Ti-Ni compound Ti3Ni5 (P4/mmm) by DFT-r2SCAN => volume of the unit cell (Z = 1) 99.74 Å³
strontium hafnium tin oxide Sr2HfSnO6 (P4/mmm) by DFT-PBEsol => volume of the unit cell (Z = 1) 135.7 Å³
tantalum(IV) selenide (P6_3/mmc) by r²SCAN+D3(BJ) => volume of the unit cell 133.5 Å³, number of atoms in the cell 6
SiGeO4 (I-4m2) by DFT-PBEsol => volume of the unit cell 114.8 Å³, number of formula units Z 2
Hf-Sc-Ta-Ga compound HfScTa2Ga2 (Imma) by PET-OMat-S (machine-learned potential) => volume of the unit cell 462.1 Å³, number of atoms in the cell 24
Cs2Ga2BrCl5 (P1) by DFT-PBEsol => volume of the unit cell 344.6 Å³, number of formula units Z 1
Be2AmSi2O7 (Pmn2_1) by DFT-r2SCAN => volume of the unit cell (Z = 2) 255.8 Å³
rubidium lanthanum gold sulfide Rb3La2AuS4 (P2_1/m) by DFT-r2SCAN => volume of the unit cell 652.0 Å³, number of atoms in the cell 20
Ag2InBS4 (I-4) by PET-OMAD-S (machine-learned potential) => volume of the unit cell 313.7 Å³, number of formula units Z 2, volume per atom 19.61 Å³
cobalt monoaluminide (C2/m) by CHGNet 0.3.0 (machine-learned potential) => volume of the unit cell (12 atoms) 145.4 Å³
Hf-Nb-Ru compound Hf3NbRu2 (I-4m2) by DFT-PBEsol => volume of the unit cell 421.1 Å³, number of formula units Z 4
antifluorite dimagnesium germanide (Fm-3m) by PET-OMAD-S (machine-learned potential) => volume of the unit cell (Z = 4) 257.2 Å³
Rh-Pb compound Rh3Pb7 (Im-3m) by DFT-r2SCAN => volume of the unit cell (40 atoms) 950.8 Å³, volume per atom 23.77 Å³
potassium iron oxide K13Fe4O17 (P-1) by r²SCAN+U => volume of the unit cell (34 atoms) 619.5 Å³
Cu2NiSn (Fm-3m) by DFT-PBEsol => volume of the unit cell 213.2 Å³, number of atoms in the cell 16, volume per atom 13.32 Å³
In3GaPAs3 (R3m) by DFT-PBEsol => volume of the unit cell (hexagonal axes) 627.3 Å³, number of formula units Z 3